{"formula": "hexagonal ordered Ba0.5Ca0.5As", "sg": "P-6m2", "xc": "r2SCAN+rVV10", "electron mass (in the ab plane) [m_e]": 0.78, "electron mass (along c) [m_e]": 0.10}
{"formula": "tetragonal CoPt3", "sg": "I4/mmm", "case": "iridium incorporated on the cobalt sublattice (IrCo), 1 of 8 replaced", "xc": "vdW-DF2", "remark": "doubtful: it includes the strain energy of another functional's geometry", "substitution energy [eV]": 0.51}